Q: What does r2SCAN meta-GGA give for KNaTeO3 (space group P-3)?
A: The density is 3.68 g/cm³, the energy above competing phases is 42 meV/atom and the cohesive energy is 3.71 eV/atom.

Q: What does r2SCAN+U give for triclinic Ni₉O₁₀ (space group P-1)?
A: The net moment is 0.00 μB per atom.

Q: What does HSE06 hybrid DFT give for trigonal SrRhTeO₆(10-10) (space group P312) (top layer half a plane of SrO₂, then Te, from the bulk band edges)?
A: The surface ionization energy is 5.77 eV.

Q: What does HSE06 hybrid DFT give for tetragonal MgGa₂SiN₄ (space group I-42m)?
A: The calculated least direct gap is 4.37 eV and the calculated band gap with spin-orbit coupling is 4.19 eV.

Task: estimate the r2SCAN+U result for cubic GdNi₂O₄ (space group Fd-3m).
Answer: states at the Fermi level per eV per atom of its element (Gd 5d) 0.065, states at the Fermi level per eV per atom of its element (Gd 4f) 0.043, states at the Fermi level per eV per atom of its element (Ni 3d) 0.47 and states at the Fermi level per eV per atom of its element (O 2p) 0.63

Q: What does r2SCAN meta-GGA give for orthorhombic YRh₂Bi₂ (space group Pmmn)?
A: The volume is 22.5 Å³ per atom.

Task: estimate the r2SCAN meta-GGA result for hexagonal YRhSb (space group P-62m).
Answer: wavelength (dip in reflectance) 480 nm and reflectance (dip in reflectance) 43 %

Task: estimate the r2SCAN meta-GGA result for hexagonal Mg₃Y₃RhCuZn (space group P-62c).
Answer: density of states within about 0.4 eV of the Fermi level 0.680 states/eV per atom and energy relative to the P-6 order 16.35 meV/atom

Q: What does HSE06 hybrid DFT give for orthorhombic Mg₂Pd₅Al(100) (space group Pbam) (8.1 Å film)?
A: The density of states within about 0.2 eV of the Fermi level is 0.281 states/eV per atom.

Task: estimate the r2SCAN with spin–orbit coupling result for C10H10ClNO (space group P21).
Answer: valence spin splitting 0.00 meV and conduction spin splitting 0.00 meV

Task: estimate the r2SCAN meta-GGA result for tetragonal YU₂N₂S₃ (space group I4/mmm).
Answer: magnetisation 0.22 T and spin polarisation at Fermi level 94 %

Task: estimate the r2SCAN+rVV10 result for SrAlAs (space group Pnma) (remark: metallic, and in good metals electrons carry most of the heat).
Answer: bulk over shear modulus 1.49, longitudinal sound speed 4.93 km/s, transverse sound speed 2.93 km/s, mean sound speed 3.25 km/s, Debye temperature 327 K and minimum lattice thermal conductivity 0.69 W/(m K)

Q: What does r2SCAN meta-GGA give for monoclinic La₁₂Ir₅Pt₂ (space group C2/m)?
A: The resistivity times mean free path along worst axis is 44.8 ×10⁻¹⁶ Ω m².

Q: What does r2SCAN with HSE06 band edges give for a H interstitial (Hᵢ) in orthorhombic dicalcium germanide (in the growth that favours it most)?
A: The formation energy with Fermi level in mid gap is 0.64 eV.

Q: What does r2SCAN meta-GGA give for orthorhombic Ca₂Ga₅Ge (space group Cmcm)?
A: The field gradient Vzz (Ge) is -7.36 ×10²¹ V/m², the field gradient's asymmetry (Ge) is 0.26, the quadrupole coupling size (Ge) is 34.9 MHz and the highest NQR line (Ge) is 5.78 MHz.

Task: estimate the r2SCAN+rVV10 result for monoclinic Tl₂CeU₂Se₆ (space group C2/m).
Answer: mean Bader charge (Tl) 0.58 e, mean Bader charge (Ce) 1.79 e, mean Bader charge (U) 1.91 e and mean Bader charge (Se) -1.13 e

Task: estimate the r2SCAN+rVV10 with HSE06 band edges result for a H interstitial (Hᵢ) in trigonal SrCa₂Se₃ (space group P-3m1) (in the growth that favours it most).
Answer: formation energy with Fermi level at valence band top (charge +1) 0.60 eV, formation energy with Fermi level at valence band top (charge 0) 2.54 eV and formation energy with Fermi level at valence band top (charge -1) 3.72 eV

Q: What does r2SCAN with spin–orbit coupling give for electrons as charge carriers in triclinic CuZn₃InS₅ (space group P1)?
A: The highest power factor over relaxation time (300 K) is 1.7 ×10¹⁰ W/(m K² s), the highest power factor over relaxation time (600 K) is 4.6 ×10¹⁰ W/(m K² s) and the highest power factor over relaxation time (900 K) is 7.9 ×10¹⁰ W/(m K² s).

Task: estimate the r2SCAN+rVV10 result for trigonal Cs₂LiRuI₆ (space group P-3m1).
Answer: electron mass (in the ab plane) 5.0 m_e

Q: What does r2SCAN+rVV10 give for triclinic C₄H₁₂N₆O₃ (space group P-1)?
A: The electrons per atom (filled shells, N 2p) is 3.5 and the band centre from the valence band top (filled shells, N 2p) is -5.01 eV.

Task: estimate the HSE06 hybrid DFT result for rhombohedral GdInTe₂ (space group R-3m).
Answer: calculated least direct gap 0.21 eV

Q: What does GGA-PBEsol give for tetragonal Ge₅Si (space group I-4m2)?
A: The volume is 22.3 Å³ per atom.

Q: What does WC give for tetragonal BaAgGe (space group P4/nmm)?
A: The density of states within about 0.2 eV of the Fermi level is 0.740 states/eV per atom.

Task: estimate the r2SCAN+U result for rhombohedral SrNi₂(AsO₄)₂ (space group R-3).
Answer: electron mass (in the ab plane) 0.40 m_e and electron mass (along c) 0.48 m_e

Q: What does r2SCAN meta-GGA give for tetragonal niobium oxyphosphate (at 600 K)?
A: The median free path (heat carriers) is 8.0 nm, the median speed (heat carriers) is 3.5 km/s and the median lifetime (heat carriers) is 2.3 ps.

Q: What does r2SCAN meta-GGA give for monoclinic Y₄Mg₃Si₂(20-3) (space group P2/m)?
A: The surface energy is 1.06 J/m².

Task: estimate the r2SCAN with HSE06 band edges result for a Sc-on-Ni antisite (ScNi) in cubic Ni₂Sc₂O₇ (space group Fd-3m) (in equilibrium with the phases into which the crystal would decompose) (remark: further charges may be stable).
Answer: formation energy with Fermi level in mid gap 2.54 eV

Q: What does G0W0@r2SCAN give for monoclinic C₁₄H₁₂O₃N₄ (space group P2₁)?
A: The calculated excess of the least direct gap over the band gap by G0W0, before the exciton is 0.14 eV.

Q: What does PET-OMat-S (machine-learned potential) give for Au2SiSe3 (space group Cc)?
A: The lowest optical phonon at the zone centre (negative if imaginary) is 26.72 cm⁻¹.

Q: What does r2SCAN meta-GGA give for hexagonal La₂RhGe₃ (space group P6/mmm)?
A: The nearest neighbours (Rh–Ge) is 2.44 Å and the nearest neighbours (La–Ge) is 3.27 Å.

Task: estimate the r2SCAN meta-GGA result for MgZrTa (space group Cmme).
Answer: lowest optical phonon at the zone centre (negative if imaginary) 38.17 cm⁻¹

Task: estimate the r2SCAN meta-GGA result for ScCoSb (space group P-62m).
Answer: log moment slope with log volume 1.76 and hydrostatic bulk modulus 103 GPa